PET-OMAD-S+D3(BJ) (machine-learned potential) run on monoclinic Ag₂HfBr₂Cl₄ in C2/m, no. 12 finished: unit-cell volume (Z = 2) = 430.1 Å³
TM run on Al3BP3Sb in P3m1 finished: unit-cell volume = 157.9 Å³, number of atoms in the cell = 8
MACE-MPA-0 (machine-learned potential) run on trigonal WMoAl₁₀ in P312, no. 149 finished: unit-cell volume = 181.7 Å³, number of formula units Z = 1
PET-OMat-S (machine-learned potential) run on Ge2Te5 in C2/m finished: unit-cell volume = 471.0 Å³, number of formula units Z = 2, volume per atom = 33.64 Å³
PBEsol run on tetragonal Ti₄NiAg in P4/mmm, no. 123 finished: unit-cell volume = 92.33 Å³, number of formula units Z = 1
HSE06 run on hexagonal CoMoN₂ in P6₃mc, no. 186 finished: unit-cell volume = 82.24 Å³, number of formula units Z = 2, volume per atom = 10.28 Å³
r2SCAN run on trigonal KBaVO₄ in P3̄m1, no. 164 finished: unit-cell volume = 250.2 Å³, number of atoms in the cell = 14
PBE run on monoclinic CsK₃Ag₂Bi₂ in Pm, no. 6 finished: unit-cell volume = 315.8 Å³, number of formula units Z = 1
SevenNet-l3i5 (machine-learned potential) run on rhombohedral SrLa₂NbO₆ in R3̄, no. 148 finished: unit-cell volume (hexagonal axes, Z = 3) = 479.3 Å³, volume per atom = 15.98 Å³
PBE+U run on orthorhombic CrSO₃F in Pnma, no. 62 finished: unit-cell volume (24 atoms) = 369.1 Å³
HISS run on monoclinic Hg₂Al in P2₁/m, no. 11 finished: unit-cell volume (Z = 2) = 132.0 Å³
HSE06 run on Y2TaNbN4O2 in Pm finished: unit-cell volume (10 atoms) = 129.3 Å³, volume per atom = 12.93 Å³